DFT results

crystal & symmetry & theory & result \\
\hline
Ni5RhIn3Pb3 & Pmm2 & r²SCAN & cell volume V 218.8 Å³; number of atoms in the cell 12 \\
ZnBePN3 & Pna21 & r²SCAN & unit cell volume 217.7 Å³; number of atoms in the cell 24 \\
WSi & P213 & r²SCAN & conventional cell volume (Z = 4) 114.8 Å³; volume per atom 14.35 Å³ \\
GeAs2Te4 & R-3m & r²SCAN & unit cell volume (hexagonal axes, Z = 3) 601.2 Å³ \\
Sn2GeSiO8 & Imm2 & SevenNet-l3i5 (machine-learned potential) & unit cell volume 258.2 Å³; number of atoms in the cell 24; volume per atom 10.76 Å³ \\
BaMgS2O8 & P-3m1 & MACE-MPA-0 (machine-learned potential) & cell volume V 178.8 Å³; number of atoms in the cell 12 \\
cassiterite (tin(IV) oxide) & - & revPBE+D3(BJ) & unit-cell volume (6 atoms) 75.14 Å³ \\
CuNb2O6 (copper(II) niobate) & P222 & r2SCAN+U & volume of the unit cell (Z = 4) 429.1 Å³; volume per atom 11.92 Å³ \\
Rb6Mn2ZrO2F10 & I4/mmm & r2SCAN+U+rVV10 & conventional cell volume (42 atoms) 727.0 Å³ \\
K2Sn2Se5 & C2/c & DFT-LDA & unit cell volume (Z = 4) 1015 Å³ \\
Pd6AgGa2 & Fmmm & HSE & unit cell volume (36 atoms) 540.9 Å³ \\
kotoite-type trinickel diborate & - & GGA-PBE & unit cell volume (22 atoms) 204.4 Å³ \\
ZrWS4 & P-6m2 & PBE+D3(BJ) & volume of the unit cell 115.7 Å³; number of formula units Z 1 \\
Ti2NbSi & P42/n & r²SCAN & cell volume (Z = 8) 527.0 Å³ \\
Ba4MgSe5 & R-3m & r²SCAN & volume of the conventional unit cell (hexagonal axes, Z = 3) 993.2 Å³ \\
Y3AlSe6 & Cmc21 & r2SCAN+rVV10 & unit-cell volume (Z = 4) 1032 Å³ \\
HfTiIn & P4/nmm & r2SCAN+SOC & conventional cell volume (6 atoms) 128.0 Å³ \\
TiIrRuSn & I-4m2 & HISS & volume of the conventional unit cell 121.6 Å³; number of formula units Z 2; volume per atom 15.19 Å³ \\
AgGa3As2Te2 & P-4m2 & PET-OMat-S (machine-learned potential) & volume of the conventional unit cell 221.0 Å³; number of formula units Z 1; volume per atom 27.62 Å³ \\
Ca3PbS4 & P21/m & r²SCAN & cell volume V 385.6 Å³; number of atoms in the cell 16 \\
MgCd4S5 & Imm2 & r²SCAN & volume of the conventional unit cell 496.2 Å³; number of formula units Z 2 \\
ZrRu2Si2 & I4/mmm & HSE & cell volume V (10 atoms) 153.3 Å³ \\
Y5HfN5 & C2/m & r²SCAN & volume of the unit cell 338.4 Å³; number of atoms in the cell 22 \\
Mg2NF & R-3m & BLYP & unit cell volume (hexagonal axes) 141.9 Å³; number of formula units Z 3 \\
LiNpO2(AsO4) & P-1 & r2SCAN+U & unit-cell volume (18 atoms) 256.9 Å³; volume per atom 14.27 Å³ \\
MgTiV(PO4)3 & R3c & r2SCAN+U & cell volume (hexagonal axes, 108 atoms) 1299 Å³; volume per atom 12.03 Å³ \\
CoNi2Ga2Ge & Amm2 & GGA-PBEsol & cell volume (Z = 2) 163.6 Å³ \\
TiNiIr2 & P4/mmm & r²SCAN & unit-cell volume (Z = 1) 53.48 Å³; volume per atom 13.37 Å³ \\
CsPb2F5 & I4/mmm & vdW-DF3-opt2 & cell volume V (16 atoms) 308.5 Å³; volume per atom 19.28 Å³ \\
Tl3VO4 (thallium(I) orthovanadate) & P63 & r²SCAN & volume of the unit cell 344.2 Å³; number of formula units Z 2; volume per atom 21.51 Å³ \\
rock-salt YTe & Fm-3m & SOGGA11 & conventional cell volume (Z = 4) 234.4 Å³ \\
LaZr2Pb & Cmcm & r²SCAN & volume of the conventional unit cell 459.0 Å³; number of atoms in the cell 16; volume per atom 28.69 Å³ \\